Within DFT-PBE, Co12Ni8B6Sb3 (Fm-3m) is found to have a unit cell volume of 1212 Å³ and a number of atoms in the cell of 116.
monoclinic C18H10Cl2N2 (P21/c) was studied in r2SCAN+D3(BJ), where its unit-cell volume equals 644.1 Å³, its number of atoms in the cell equals 64 and its volume per atom equals 10.06 Å³.
Within DFT-r2SCAN, tetragonal Pt2MgY (P4/mmm) is found to have a unit cell volume of 74.00 Å³ and a number of atoms in the cell of 4.
Within PBE+SOC, wurtzite CdTe is found to have a volume of the conventional unit cell (Z = 2) of 143.4 Å³ and a volume per atom of 35.86 Å³.
Within DFT-r2SCAN, monoclinic Zn8Si18O47B2 (C2) is found to have a cell volume (150 atoms) of 2080 Å³.
rhombohedral InAg3Se2 (R32) was studied in SevenNet-l3i5 (machine-learned potential), where its unit cell volume (hexagonal axes, Z = 3) equals 405.6 Å³.
Within r2SCAN+rVV10, stannite CdCu2SiTe4 (I-42m) is found to have a unit cell volume of 441.4 Å³ and a number of atoms in the cell of 16.
Within MACE-MPA-0+D3(BJ) (machine-learned potential), InSe (Cm) is found to have a unit cell volume of 241.5 Å³ and a number of formula units Z of 4.